DFT results

- Pb₄CdS₃Se₂ [I4mm, no. 107], +0.75% equibiaxial strain in (110): MACE-MPA-0 (machine-learned potential) frequency of the lowest Γ-point optical mode (negative values denote imaginary frequencies) -44.44 cm⁻¹
- laitakarite (Bi₄Se₃), +2% equibiaxial strain in (0001): r2SCAN+D3(BJ) frequency of the lowest Γ-point optical mode (negative values denote imaginary frequencies) 23.28 cm⁻¹
- GeBi4Te7 [P-3m1], -2% biaxial strain in the (0001) plane: rVV10 frequency of the lowest Γ-point optical mode (negative values denote imaginary frequencies) 15.30 cm⁻¹
- In₅Al₂As₄P₃ [R3m, no. 160], under +4.5% shear between [11̄00] and [0001]: HSE06 hybrid DFT frequency of the lowest Γ-point optical mode (negative values denote imaginary frequencies) 29.09 cm⁻¹
- ordered Cd₀.₆Zn₀.₄S₀.₂Te₀.₈ [Cm, no. 8], (010) biaxial strain, ε∥ = -3.6%, ε⊥ = 0: DFT (PBEsol) frequency of the lowest Γ-point optical mode (negative values denote imaginary frequencies) 23.57 cm⁻¹
- ordered Cs₀.₅K₀.₅BeBr₃ [Cm, no. 8]: DFT (PBEsol) frequency of the lowest Γ-point optical mode (negative values denote imaginary frequencies) 10.36 cm⁻¹, average ε∞ 2.980, long-wavelength refractive index n∞ averaged over polarisation directions 1.726
- InAl3P2As2 [R3m], at 2 GPa: DFT (PBEsol) frequency of the lowest Γ-point optical mode (negative values denote imaginary frequencies) 48.05 cm⁻¹, average ε∞ 9.421, long-wavelength refractive index n∞ averaged over polarisation directions 3.069, refractive index difference ne − no 0.026
- HfTiN2O [I4mm], -1.6% biaxial strain in the (110) plane: BLYP+U frequency of the lowest Γ-point optical mode (negative values denote imaginary frequencies) 168.6 cm⁻¹, average ε∞ 6.568, long-wavelength refractive index n∞ averaged over polarisation directions 2.563
- ordered K₀.₅Rb₀.₅NaS [P4mm, no. 99]: SOGGA11 frequency of the lowest Γ-point optical mode (negative values denote imaginary frequencies) 27.74 cm⁻¹, average ε∞ 3.728, long-wavelength refractive index n∞ averaged over polarisation directions 1.931, refractive index difference ne − no -0.054
- LaGeN2F [Cmcm], -2.4% uniaxial strain along [100], other dimensions held: DFT (PBEsol) frequency of the lowest Γ-point optical mode (negative values denote imaginary frequencies) -58.06 cm⁻¹
- Au2Al2SSe3 [C2]: r2SCAN meta-GGA frequency of the lowest Γ-point optical mode (negative values denote imaginary frequencies) 41.68 cm⁻¹
- Hf3SSe2Te3 [P3m1], -1.5% biaxial strain in the (0001) plane: r2SCAN+D3(BJ) frequency of the lowest Γ-point optical mode (negative values denote imaginary frequencies) 17.47 cm⁻¹